Simulation summary

Calculations on ZnIn2Se3S [P1, #1] (at 600 kelvin) with r²SCAN+rVV10 yield a median mean free path of heat-carrying phonons of 40 nm, a median velocity of the phonons responsible for heat conduction of 1.9 km/s and a thermal-conductivity-weighted median phonon lifetime of 17 ps.

Calculations on KNaTiO3 [C2/c, #15] (at 300 kelvin) with r²SCAN yield a median mean free path of heat-carrying phonons of 13 nm, a median velocity of the phonons responsible for heat conduction of 3.1 km/s and a thermal-conductivity-weighted median phonon lifetime of 4.5 ps.

Calculations on ordered Ba0.2Ca0.8Se [C2/m, #12] (at 300 kelvin) with r²SCAN+rVV10 yield a median mean free path of heat-carrying phonons of 29 nm, a median velocity of the phonons responsible for heat conduction of 2.2 km/s and a thermal-conductivity-weighted median phonon lifetime of 12 ps.

With r²SCAN+rVV10, we obtain for YScSe3 [R3, #146] (at 300 kelvin) a median mean free path of heat-carrying phonons of 55 nm, a median velocity of the phonons responsible for heat conduction of 2.4 km/s and a thermal-conductivity-weighted median phonon lifetime of 20 ps.

With r²SCAN, we obtain for Li4P2S6 [P-3m1, #164] (at 300 kelvin) a median mean free path of heat-carrying phonons of 11 nm, a median velocity of the phonons responsible for heat conduction of 3.5 km/s and a thermal-conductivity-weighted median phonon lifetime of 2.9 ps.

Calculations on Zn3BeS4 [P-43m] (at 600 K) with r²SCAN yield a median mean free path of heat-carrying phonons of 66 nm, a median velocity of the phonons responsible for heat conduction of 3.0 km/s and a thermal-conductivity-weighted median phonon lifetime of 20 ps.

Calculations on L12 TiRh3 (at 600 kelvin) with r²SCAN yield a median mean free path of heat-carrying phonons of 9.9 nm, a median velocity of the phonons responsible for heat conduction of 2.3 km/s and a thermal-conductivity-weighted median phonon lifetime of 5.0 ps.

Calculations on TlSc3(BO3)4 [R32, #155] (at 300 kelvin) with r²SCAN yield a median mean free path of heat-carrying phonons of 8.3 nm, a median velocity of the phonons responsible for heat conduction of 2.9 km/s and a thermal-conductivity-weighted median phonon lifetime of 2.9 ps.

Calculations on alpha-Co2SiO4 (at 300 kelvin) with r²SCAN+U yield a median mean free path of heat-carrying phonons of 26 nm, a median velocity of the phonons responsible for heat conduction of 3.5 km/s and a thermal-conductivity-weighted median phonon lifetime of 7.7 ps.

With r²SCAN, we obtain for Cs2KCuF6 [Fm-3m] (at 300 K) a median mean free path of heat-carrying phonons of 16 nm, a median velocity of the phonons responsible for heat conduction of 1.9 km/s and a thermal-conductivity-weighted median phonon lifetime of 7.6 ps.

Calculations on MnPS3 [C2/m] (at 600 K) with r²SCAN+rVV10 yield a median mean free path of heat-carrying phonons of 24 nm, a median velocity of the phonons responsible for heat conduction of 3.2 km/s and a thermal-conductivity-weighted median phonon lifetime of 7.8 ps.

With r²SCAN+rVV10, we obtain for Ga2TeSe4 [I4/m] (at 300 K) a median mean free path of heat-carrying phonons of 52 nm, a median velocity of the phonons responsible for heat conduction of 1.9 km/s and a thermal-conductivity-weighted median phonon lifetime of 26 ps.